Computed values

rhombohedral In₃GaTe₂Se₂ in R3m / HSE06+D3(BJ) / cell volume (hexagonal axes, 24 atoms): 709.7 Å³ / volume per atom: 29.57 Å³
A15 Nb₃Rh / r2SCAN+rVV10 / unit cell volume (Z = 2): 135.4 Å³
tetragonal Sc₂RePt₃Si₄ in P4̄m2 / HSE12 / unit cell volume (Z = 1): 161.6 Å³
orthorhombic Ba₂Ta₂O₇ in Cmcm / r2SCAN / volume of the unit cell (Z = 4): 651.2 Å³ / volume per atom: 14.80 Å³
Ti2ReB2 in P4/mbm / rev-vdW-DF2 / conventional cell volume (Z = 2): 111.0 Å³ / volume per atom: 11.10 Å³
rhombohedral LiFeZr₂O₆ in R3 / HSE06 / unit cell volume (hexagonal axes, Z = 3): 343.8 Å³
orthorhombic ScSCl in Pmmn / r2SCAN+D3(BJ) / unit cell volume (6 atoms): 137.4 Å³
triclinic Ba₃Ge₄O₆ in P1̄ / r2SCAN / volume of the conventional unit cell (Z = 4): 988.5 Å³ / volume per atom: 19.01 Å³
orthorhombic K₂Hg in Cmcm / r2SCAN / unit cell volume: 651.5 Å³ / number of atoms in the cell: 12 / volume per atom: 54.29 Å³
LiLa2SbO6 in P21/c / PBEsol / cell volume V: 254.4 Å³ / number of formula units Z: 2
CaCu5 in P6/mmm / LDA / cell volume (6 atoms): 82.97 Å³
tetragonal LaYFe₂O₆ in P4/mmm / PBE / unit cell volume: 111.8 Å³ / number of atoms in the cell: 10